{"formula": "Ni4ZnO5", "case": "(001) surface slab, parent-cubic {110} orientation, thickness of about 7 Å, with replacement of the outermost nickel by cobalt", "xc": "HSE06 hybrid DFT", "remark": "doubtful", "theoretical band gap [eV]": 1.16}
{"formula": "Ca(AsF3)(AsF6)2", "sg": "P212121", "xc": "r2SCAN shifted to the HSE06 gap", "long-wavelength refractive index": 1.42, "electronic dielectric constant": 2.02, "n(589 nm)": 1.43, "optical anisotropy Δn in the long-wavelength limit": 0.010, "Δn at 589 nm": 0.010, "Abbe number (νd)": 74}
{"formula": "MnTiO4", "sg": "Cccm, #66", "xc": "r2SCAN+U", "energy above the convex hull [meV per atom]": 84, "ρ [g/cc]": 4.22}
{"formula": "Eu2CoRu3Ge4", "sg": "P-4m2, #115", "xc": "r2SCAN meta-GGA", "atomic volume [A^3/atom]": 18.0}
{"formula": "non-crystalline Al20La20O60", "case": "gallium substituting for lanthanum (Ga(La))", "xc": "HSE06 hybrid DFT", "remark": "this method failed its lab check; a learned potential made the glass; the carrier often lies away from the defect", "standard deviation of the (+1/0) charge transition level above the VBM across sites [eV]": 0.24}
{"formula": "ZrCo2Ag", "sg": "Pmma", "xc": "r2SCAN meta-GGA", "atomic volume [A^3/atom]": 15.4}
{"formula": "LiLuS2", "sg": "R-3m, #166", "case": "under biaxial strain of -4.5% in the (0001) plane, other dimensions fixed", "xc": "PET-OMat-S (machine-learned potential)", "energy relative to the unstrained structure [meV per atom]": 42.04, "mean in-plane normal stress in the tension-positive convention [GPa]": -8.398}
{"formula": "CdMn3S4", "sg": "P3m1, #156", "xc": "HSE06 hybrid DFT", "theoretical direct gap Eg^dir [eV]": 3.13}
{"formula": "Sr2LaNbN4", "sg": "Pmn2_1, #31", "case": "temperature: 300 K", "xc": "r2SCAN meta-GGA", "cubic force at classical thermal amplitudes (% of harmonic)": 14, "percent of heat-carrying phonon scattering due to four-phonon processes": 4, "percentage contribution of tunneling to thermal conductivity": 3}
{"formula": "InGa3Se3S", "case": "neutral S vacancy in a sheet, 48-atom cell", "xc": "r2SCAN meta-GGA", "remark": "doubtful", "VBM depth below vacuum [eV]": 5.70}
{"formula": "C12H19Cl2N3OPd", "sg": "P-1, #2", "xc": "r2SCAN+rVV10 shifted to the HSE06 gap", "long-wavelength refractive index": 1.70, "electronic dielectric constant": 2.88, "n(589 nm)": 1.72, "optical anisotropy Δn in the long-wavelength limit": 0.098, "Δn at 589 nm": 0.105, "Abbe number (νd)": 37}
{"formula": "α-plutonium disilicide", "xc": "r2SCAN meta-GGA", "ratio of absorption cross-section to particle volume for a small sphere suspended in water at wavelengths of 400 to 700 nm [μm²/μm³]": 14, "ratio of absorption cross-section to particle volume for a small sphere suspended in water at wavelengths of 700 to 1350 nm [μm²/μm³]": 3.8}